Ba2EuNpO6 (P21/c) was studied in DFT (r2SCAN), where its states at Fermi level with spin-orbit coupling equals 0.97 per eV per atom.
Within DFT (r2SCAN), Ni3Pd2Pt3 (Pmmm) is found to have a states at Fermi level with spin-orbit coupling of 1.23 per eV per atom.
Within r2SCAN+rVV10, B1 yttrium monotelluride is found to have a states at Fermi level with spin-orbit coupling of 0.56 per eV per atom.
Within DFT (r2SCAN), Hf2Ge (I4/mcm) is found to have a states at Fermi level with spin-orbit coupling of 0.37 per eV per atom.
Ba4SnTeBr2 (P2/m) was studied in r2SCAN+rVV10, where its states at Fermi level with spin-orbit coupling equals 0.17 per eV per atom.
DyV6Sn6 (P6/mmm) was studied in DFT (r2SCAN), where its states at Fermi level with spin-orbit coupling equals 0.31 per eV per atom.
Within DFT (r2SCAN), Ce3Pt4 (R-3) is found to have a states at Fermi level with spin-orbit coupling of 1.21 per eV per atom.
CrTaSe4 (P2/m) was studied in r2SCAN+rVV10, where its states at Fermi level with spin-orbit coupling equals 0.14 per eV per atom.
Ba3YSn2O9 (P-3m1) was studied in DFT (r2SCAN), where its states at Fermi level with spin-orbit coupling equals 0.40 per eV per atom.
FeOTe (Pmma) was studied in r2SCAN+rVV10, where its states at Fermi level with spin-orbit coupling equals 0.58 per eV per atom.
La4YSb5 (I4/m) was studied in r2SCAN+rVV10, where its states at Fermi level with spin-orbit coupling equals 0.11 per eV per atom.
ordered Ta1.5Nb1.5Sn (R32) was studied in DFT (r2SCAN), where its states at Fermi level with spin-orbit coupling equals 1.42 per eV per atom.